With r2SCAN, we obtain for CaLaC4 (C2/m) a plasma frequency of 3.89 eV, a root-mean-square Fermi velocity of 7.30 ×10⁵ m/s, a ρ_0 × λ of 24.6 ×10⁻¹⁶ Ω m², an ω_p,min of 3.03 eV, a maximum plasma energy ħω_p of 4.58 eV and a best-axis ρλ of 19.1 ×10⁻¹⁶ Ω m².
With r²SCAN+rVV10, we obtain for C₁₁H₁₅Cl₂NO₂ (P2₁, no. 4) an E above hull of 144 meV/atom, a cohesive energy of 4.61 eV/atom and a crystallographic density D_x of 1.45 g/cm³.
Calculations on Na₂Rh₂GeO₆ (C2/m, no. 12) with r²SCAN shifted to the HSE06 gap yield an absorption threshold for vertical transitions at α = 1 μm⁻¹ of 3.90 eV, a computed absorption edge offset above E_g of 0.12 eV, an absorption threshold for vertical transitions at α = 10 μm⁻¹ of 4.30 eV, an absorption coefficient at 589 nm from direct transitions of 0.00 per μm and a theoretical maximum power conversion efficiency of a 0.5 μm thick solar cell from direct absorption of 0.1 %.
With r²SCAN+U, we obtain for Ba₂Ni(OH)₆ (P2₁/c, no. 14) a Ba 5p orbital occupancy per atom of 5.9, a Ba 5p-band center vs. VBM (occupied states) of -10.63 eV, a Ni 3d orbital occupancy per atom of 8.2, a Ni 3d-band center vs. VBM (occupied states) of -2.25 eV, an O 2p orbital occupancy per atom of 5.2 and an O 2p-band center vs. VBM (occupied states) of -2.70 eV.
Calculations on ZrPd₉Ga₂ (P4/mmm, no. 123) with r2SCAN yield a real dielectric function ε_1(633 nm) of 7.6 and an imaginary dielectric function ε_2(633 nm) of 35.
Calculations on Zr₆C₃O₂N (C2/m, no. 12) with r2SCAN yield a plasma frequency of 4.80 eV, a root-mean-square Fermi velocity of 6.45 ×10⁵ m/s, a ρ_0 × λ of 14.8 ×10⁻¹⁶ Ω m², an ω_p,min of 3.65 eV, a maximum plasma energy ħω_p of 5.39 eV and a best-axis ρλ of 12.3 ×10⁻¹⁶ Ω m².
With r2SCAN, we obtain for CaAl₂SiO₆ (Cc, no. 9) (remark: signs depend on the cell's orientation) an electronic contribution to the Pockels coefficient r11 of -0.30 pm/V, an electronic contribution to the Pockels coefficient r13 of -0.19 pm/V, an electronic contribution to the Pockels coefficient r51 of -0.18 pm/V, an electronic contribution to the Pockels coefficient r62 of 0.07 pm/V, an electronic contribution to the Pockels coefficient r23 of 0.07 pm/V and an electronic contribution to the Pockels coefficient r31 of 0.04 pm/V.
With r²SCAN with the coupling to phonons, we obtain for Ti₅VC₅ (C2/m, no. 12) an electronic heat capacity coefficient γ_el (r2SCAN functional) of 13.12 mJ/(mol K²).
With SevenNet-0 (machine-learned potential), we obtain for CdMgZnTe3 (Cm) an energy of mixing ΔE_mix (reference states: CdZn₂Te₃ and CdMg₂Te₃, both in space group Imm2) of 0.536 meV/atom.
With PBEsol, we obtain for CaBiS₂Cl (100) (C2/m, no. 12) (slab thickness = 6.6 Å) a γ_surf of 0.5 J/m2.
Calculations on NaCrGe2Cl8 (P-1) with r²SCAN+U+rVV10 yield a computed smallest direct band-gap energy E_g,dir of 2.16 eV.
Calculations on Hf₄Cr₂ZnCd (Pmmm, no. 47) ((2,2) superlattice) with PBEsol yield a mean atomic volume of 18 Å³ per atom.
Calculations on PaC (Fm-3m) with r2SCAN yield a volume-normalised absorption cross-section of a small spherical particle in water over 400–700 nm of 15 μm²/μm³ and a volume-normalised absorption cross-section of a small spherical particle in water over 700–1350 nm of 10 μm²/μm³.
Calculations on electrons in the conduction band of SrO₂ (C2/c, no. 15) with r²SCAN+SOC yield a thermopower S with 1e+18 carriers/cm³ at 600 K of -662 μV K⁻¹, a thermopower S with 1e+19 carriers/cm³ at 600 K of -464 μV K⁻¹, a thermopower S with 1e+20 carriers/cm³ at 600 K of -269 μV K⁻¹ and a thermopower S with 1e+21 carriers/cm³ at 600 K of -102 μV K⁻¹.
Calculations on HfSiO₄ (I4₁/amd, no. 141) with DD-RSH-CAM with spin-orbit coupling yield a computed energy band gap of 8.9 eV. In experiments on HfSiO4 (amorphous), the band gap is 6.0 eV.
With HSE06, we obtain for RbMnO₂ (P-1, no. 2) a clamped-ion dielectric permittivity ε(∞) of 3.28, a refractive index of 1.81, a birefringence Δn of 0.375, an optical reflectivity at photon energies below E_g of 0.083 and an α_e of 7.09 Å³ per formula unit.
Calculations on Cu₃V₄Se₈ (Cm, no. 8) with r2SCAN yield a volume magnetization μ_0M of 0.28 T and a degree of spin polarisation at the Fermi energy of 68 %.
With r2SCAN, we obtain for Ni₇PdPt₃ (P1, no. 1) a total DOS at the Fermi energy calculated with SOC of 1.14 per eV per atom.
Calculations on BiZrO4 (P-1) with r2SCAN yield a one-dimensional r.m.s. amplitude of vibration of bismuth atoms at 298 K of 0.072 Å, a one-dimensional r.m.s. amplitude of vibration of zirconium atoms at 298 K of 0.069 Å and a one-dimensional r.m.s. amplitude of vibration of oxygen atoms at 298 K of 0.089 Å.
Calculations on ScIn(AsO4)2 (I-4m2) (at 300 K) with r2SCAN yield a size of cubic forces relative to harmonic forces in per cent for classical thermal motion of 14, a percentage contribution of four-phonon processes to the scattering of heat-carrying phonons of 6 and a wave-like tunneling share of κ_L in percent of 6.
With r²SCAN with HSE06 band edges, we obtain for Al_{Zr} in La₂Zr₂O₇ pyrochlore (at the chemical potential limit most favorable to the defect) a defect formation enthalpy with the Fermi energy at midgap of 0.95 eV.
Calculations on RuB2 on CdS(0001) with r²SCAN with HSE06 band edges (remark: this method failed its lab check) yield a Φ_Bn of -0.18 eV and a Φ_Bp of 2.35 eV.
Calculations on CaSn₂O₃ (Pnma, no. 62) with r²SCAN+rVV10 shifted to the HSE06 gap yield a computed absorption edge offset above E_g of 0.40 eV, an absorption threshold for vertical transitions at α = 10 μm⁻¹ of 2.98 eV, an absorption coefficient at 589 nm from direct transitions of 0.00 per μm and a theoretical maximum power conversion efficiency of a 0.5 μm thick solar cell from direct absorption of 12.3 %.
With r²SCAN+D3(BJ)-ATM, we obtain for Ta₂NbAsP₂ (010) (Amm2, no. 38) (slab thickness = 19.9 Å) an electron work function of 4.3 eV.
With r2SCAN, we obtain for BaSrCa₂Ni (P4/mmm, no. 123) an ε_2^inter(3 eV) of 5.0 and an ε_2^inter(5 eV) of 1.8.
Calculations on Ba₃Ag₂Al₇ (R-3m, no. 166) with r2SCAN yield a volume-normalised absorption cross-section of a small spherical particle in water over 400–700 nm of 17 μm²/μm³ and a volume-normalised absorption cross-section of a small spherical particle in water over 700–1350 nm of 5.1 μm²/μm³.
With BEEF-vdW, we obtain for NiAs-type MgSe (10-10) (slab thickness = 10.0 Å) a surface electron affinity (EA) of 4.4 eV.
With PBE0+SOC, we obtain for SrZrAs₂O₈ (C2/m, no. 12) a computed energy band gap of 6.2 eV.
With r²SCAN+U, we obtain for a random solid solution of Mg₀.₂₅Mn₀.₇₅V₂O₄ (I4₁/a, no. 88) a site-averaged size of the atomic-sphere spin moment on manganese of 4.02 μB and a site-averaged size of the atomic-sphere spin moment on vanadium of 1.51 μB.
Calculations on Hf₂CSb (R-3m, no. 166) with r2SCAN yield a plasma frequency of 4.98 eV, a root-mean-square Fermi velocity of 6.08 ×10⁵ m/s, a ρ_0 × λ of 12.7 ×10⁻¹⁶ Ω m², an ω_p,min of 2.90 eV, a maximum plasma energy ħω_p of 5.75 eV and a best-axis ρλ of 9.72 ×10⁻¹⁶ Ω m².
Calculations on Hf₃ZrGe₂ (Fmm2, no. 42) with r2SCAN yield a magnitude of C_Q(Ge) of 60.7 MHz and a maximum germanium nuclear quadrupole resonance (NQR) frequency of 10.1 MHz.
With r²SCAN+SOC, we obtain for 6R-CaGe₂ (remark: The undoped crystal's own electrons and holes change the coefficient by 10 μV/K or more up to 10²⁰ per cm³ at 300 K, up to 10²⁰ at 600 K and up to 10²⁰ at 900 K, and the second set's often at heavier doping and lower temperature too. Those values, of which some even have their sign reversed, hang on the overlap, and on giving electrons and holes the same relaxation time. r2SCAN can close a real gap. HSE06 gives these bands no gap) a Seebeck coefficient along a at zero doping and T = 300 K of -60 μV K⁻¹, a Seebeck coefficient along a at zero doping and T = 600 K of -90 μV K⁻¹, a Seebeck coefficient along a at zero doping and T = 900 K of -105 μV K⁻¹ and a thermoelectric power of the undoped crystal parallel to the c axis at 300 K of -7 μV K⁻¹.